| Formula | Space group | Method | Shear modulus [GPa] | Elastic modulus (E) [GPa] | Poisson ratio (ν) | ρ_calc [g/cm^3] | Bulk modulus B [GPa] | AU |
|---|---|---|---|---|---|---|---|---|
| Tm3PbC | #221 | r²SCAN | 69.5 | 166 | 0.19 | 10.9 | 90.3 | 0.07 |
| Ni7Rh | Fm-3m | r²SCAN | 107 | 275 | 0.29 | 9.64 | 220 | 0.68 |
| Ti8C3As2N3 | #164 | r²SCAN | 140 | 348 | 0.24 | 5.58 | 224 | 0.17 |
| Fe2Pt2Cu3 | C2/m | r²SCAN | 56.7 | 154 | 0.36 | 12.7 | 185 | 1.7 |